Simulation summary

Q: What does r2SCAN give for Rh3Ca2Sb (No. 166)?
A: The unit cell volume (hexagonal axes, Z = 3) is 342.5 Å³.

Q: What does PBEsol give for Ni2Co3Fe2 (No. 12)?
A: The conventional cell volume (14 atoms) is 148.8 Å³.

Q: What does PBE+U give for GaScCu2O4 (No. 164)?
A: The cell volume (8 atoms) is 98.00 Å³.

Q: What does HSE06 give for U3O8 (P-62m)?
A: The cell volume V (11 atoms) is 162.9 Å³ and the volume per atom is 14.81 Å³.

Q: What does r2SCAN+rVV10 give for Fe3(HPO4)2(OH)5·H2O (P1)?
A: The unit cell volume (28 atoms) is 257.0 Å³.

Task: estimate the PET-OMAD-S (machine-learned potential) result for AlTaHfC (No. 187).
Answer: unit-cell volume 120.6 Å³, number of formula units Z 2 and volume per atom 15.08 Å³

Q: What does r2SCAN give for AgF2 (Cmce)?
A: The volume of the unit cell is 167.4 Å³ and the number of atoms in the cell is 12.

Q: What does rev-vdW-DF2 give for Ni5SiSe2 (No. 139)?
A: The unit cell volume (16 atoms) is 224.9 Å³ and the volume per atom is 14.06 Å³.